{"compound": "zinc tin oxide ZnSnO2", "space_group": "C2/m, no. 12", "system": "valence-band holes", "method": "r2SCAN + spin-orbit coupling", "thermopower S with 1e+18 carriers/cm³ at 300 K [uV/K]": 716, "thermopower S with 1e+19 carriers/cm³ at 300 K [uV/K]": 518, "thermopower S with 1e+20 carriers/cm³ at 300 K [uV/K]": 320, "thermopower S with 1e+21 carriers/cm³ at 300 K [uV/K]": 123}